* hexagonal Cr6P4Ti [P-6m2, #187], neutral H interstitial (H_i), cell size N_atoms = 33: MS0 DOS near EF (about ±0.4 eV) 0.523 states/eV per atom, spin polarisation in the vicinity of the Fermi level -13.38 %, largest atomic spin magnetic moment 1.667 Bohr magnetons
* Zr2TiNb2N5 [I4mm], O substituting for N (next to 2 Nb and 4 Zr), 1 in 25: HSE DOS near EF (about ±0.4 eV) 0.259 states/eV per atom
* monoclinic LaNi [P21/m, #11]: GGA-PBEsol DOS near EF (about ±0.4 eV) 0.846 states/eV per atom
* hexagonal GaIr4PbSn2 [P-6m2, #187], 1:1 superlattice: LDA (VWN) DOS near EF (about ±0.4 eV) 0.495 states/eV per atom
* tetragonal AlGa4MgNi6 [I4/mmm, #139]: rMS-RPBEl DOS near EF (about ±0.4 eV) 0.510 states/eV per atom
* orthorhombic HgNa [Cmcm, #63], pressure: 4 GPa: GGA-PBEsol DOS near EF (about ±0.4 eV) 0.364 states/eV per atom
* rhombohedral C3N4Ti4V3 [R3m, #160], Mn dopant on a vanadium site (Mn_V) (site 3 of 3), dopant: Mn, 16.7%: r²SCAN (remark: doubtful: the cells may be in different spin or electronic states, so their differences needn't come from the stated change) DOS near EF (about ±0.4 eV) 0.463 states/eV per atom, spin polarisation in the vicinity of the Fermi level 30.49 %, total spin moment per cell 8.444 Bohr magnetons
* monoclinic Cu11Rh [C2/m, #12]: r²SCAN DOS near EF (about ±0.4 eV) 0.372 states/eV per atom, G_Hill 56.74 GPa, E_VRH 153.3 GPa, isotropic Poisson ratio (VRH) 0.351, vL (polycrystal) 5.098 km s⁻¹, transverse sound velocity vt of the polycrystalline aggregate 2.444 km s⁻¹
* tetragonal FNiO3Pb2 [P4/nmm, #129]: rMGGAC DOS near EF (about ±0.4 eV) 0.244 states/eV per atom, spin polarisation in the vicinity of the Fermi level 51.35 %, largest atomic spin magnetic moment 1.165 Bohr magnetons
* ZrNb3Se8 [R-3m], +2.4% biaxial strain in the (0001) plane: vdW-DF-C09 DOS near EF (about ±0.4 eV) 0.599 states/eV per atom
* hexagonal C3MoSi2 [P63mc, #186]: SOGGA DOS near EF (about ±0.4 eV) 0.304 states/eV per atom
* trigonal Fe2NbO9Sr3 [P-3m1, #164], neutral Nb on the Sr site (Nb_Sr) (site 2 of 2), cell size N_atoms = 45: HSE DOS near EF (about ±0.4 eV) 0.000 states/eV per atom, total spin moment per cell 30 Bohr magnetons, largest atomic spin magnetic moment 4.193 Bohr magnetons
* orthorhombic Ag6Au5Sn [Immm, #71]: r²SCAN DOS near EF (about ±0.4 eV) 0.277 states/eV per atom
* tetragonal Bi2HgSn [P42/mmc, #131]: HISS DOS near EF (about ±0.4 eV) 0.466 states/eV per atom
* Ba4BiO6 [R-3c], +2.4% biaxial strain in the (10-10) plane: optPBE-vdW DOS near EF (about ±0.4 eV) 0.235 states/eV per atom
* PtCu3 [Pm-3m]: HSEsol DOS near EF (about ±0.4 eV) 0.252 states/eV per atom
* orthorhombic Cu21Ge2Si [Immm, #71]: WC DOS near EF (about ±0.4 eV) 0.263 states/eV per atom
* monoclinic C4Ge5Si7 [Pm, #6], +1% uniaxial deformation along [001]: GFN1-xTB (tight binding) DOS near EF (about ±0.4 eV) 0.088 states/eV per atom
* monoclinic HfS7Sn3Te [Pm, #6]: LDA DOS near EF (about ±0.4 eV) 0.127 states/eV per atom
* Sc6Ru3Au2 [Immm]: r2SCAN+SOC DOS near EF (about ±0.4 eV) 0.478 states/eV per atom
* rhombohedral C7GeSi6Ta2 [R3m, #160]: GFN1-xTB (tight binding) DOS near EF (about ±0.4 eV) 0.303 states/eV per atom
* Au3Ag7In2 [P2/m]: r2SCAN-L DOS near EF (about ±0.4 eV) 0.310 states/eV per atom
* hexagonal BaCu2Si2Sr [P-6m2, #187]: r²SCAN DOS near EF (about ±0.4 eV) 0.595 states/eV per atom
* Ba2As [Pnma], Si substituting for As, 1 in 8: GGA-PBEsol DOS near EF (about ±0.4 eV) 0.839 states/eV per atom
* tetragonal CoNb4PdTi6 [I4/mmm, #139]: HSE DOS near EF (about ±0.4 eV) 1.033 states/eV per atom
* V2Ru4ZnSi [P4/nmm]: r²SCAN DOS near EF (about ±0.4 eV) 0.260 states/eV per atom
* orthorhombic HfRuSi [Pnma, #62]: BEEF-vdW (remark: doubtful: the average over energy may be far from the value at the Fermi level itself, and can even change the other way) DOS near EF (about ±0.4 eV) 0.491 states/eV per atom
* cubic CoY2Zn [Fm-3m, #225], Cu dopant on a Co site (Cu_Co), 1 in every 8 substituted: r2SCAN+rVV10 DOS near EF (about ±0.4 eV) 0.653 states/eV per atom
* cubic AlNbRu2 [Fm-3m, #225], vanadium dopant on a Nb site, 1 in every 8 substituted: r2SCAN+rVV10 DOS near EF (about ±0.4 eV) 0.088 states/eV per atom
* NbMoPt2Al4 [Pmm2], neutral Nb-on-Mo antisite, 32-atom cell: GGA-PBEsol (remark: doubtful: a reported test of magnetic order or of stability may not show what is said of it) DOS near EF (about ±0.4 eV) 0.595 states/eV per atom
* tetragonal AlAu2BaSn [P4/nmm, #129], neutral Al vacancy defect (Vac_Al), cell size N_atoms = 30: GGA-PBEsol DOS near EF (about ±0.4 eV) 0.439 states/eV per atom
* hexagonal N2SZr3 [P63/mmc, #194], neutral N self-interstitial (N_i), cell size N_atoms = 48: r²SCAN DOS near EF (about ±0.4 eV) 0.322 states/eV per atom